DFT results

Within r2SCAN+rVV10, Tl3Sr2US6 [C2/m, #12] is found to have a mean electron mass of 5.20 electron masses.
Within r2SCAN+rVV10, Rb2LiVS4 [Fddd, #70] is found to have a mean electron mass of 1.80 electron masses.
Within r2SCAN, InAl6P7 [R3m, #160] (+1% uniaxial deformation along [11-20]) is found to have a mean electron mass of 0.34 electron masses.
Hf3SeS5 [R3, #146] was studied in HSE06+D3(BJ), where its mean electron mass equals 0.55 electron masses.
Within HSE06, wurtzite gallium monoarsenide is found to have a mean electron mass of 0.06 electron masses. As measured, GaAs (phase not stated) has an electron mass of 0.067 m_e (isotropic).
Within r2SCAN+U, Sr4Fe4O11 [Pnnm, #58] is found to have a mean electron mass of 1.00 electron masses.
Within r2SCAN, Ba2Cu(OH)6 (barium hexahydroxocuprate(II)) [P21/c, #14] is found to have a mean electron mass of 28.00 electron masses.
Rb2CaMgBi2 [P-4m2, #115] was studied in optB88-vdW, where its mean electron mass equals 0.09 electron masses.
Within rVV10, SnS (stannous sulfide) [P21/m, #11] (in the SnSe lattice) is found to have a mean electron mass of 0.22 electron masses. As measured, unstrained SnS (Pnma) has an electron mass of 0.45 m_e (density-of-states, approximate).
Within r2SCAN+U, Zn2MnTeO6 [C2/c, #15] is found to have a mean electron mass of 0.31 electron masses.
Cs3InP2 [P-1, #2] was studied in r2SCAN+rVV10, where its mean electron mass equals 0.36 electron masses.
Within r2SCAN+rVV10, PbPdPaSe3 [P21/m, #11] is found to have a mean electron mass of 1.40 electron masses.